orthorhombic Co4ScZrSi4 (Cmmm, No. 65) | vdW-DF | near-Fermi-level density of states (DOS, window half-width ≈ 0.4 eV) 0.653 states/eV per atom
rhombohedral CdBa (R-3m, No. 166) | PBEsol | near-Fermi-level density of states (DOS, window half-width ≈ 0.4 eV) 0.814 states/eV per atom | GH 14.68 GPa | modulus of elasticity (Hill average) 36.60 GPa | C11 46.89 GPa | C12 14.04 GPa | C13 10.84 GPa
B2 RuV | r²SCAN (remark: doubtful) | near-Fermi-level density of states (DOS, window half-width ≈ 0.4 eV) 1.358 states/eV per atom
Ta2VB6 (R-3m) | PBE | near-Fermi-level density of states (DOS, window half-width ≈ 0.4 eV) 0.409 states/eV per atom | GH 207.5 GPa | modulus of elasticity (Hill average) 504.3 GPa | highest Gamma-point phonon wavenumber of the calculated cell 858.1 cm⁻¹ | enthalpy of mixing ΔH_mix from the P6/mmm end members TaB2 and VB2 10.11 meV per atom | isotropic Poisson ratio (VRH) 0.215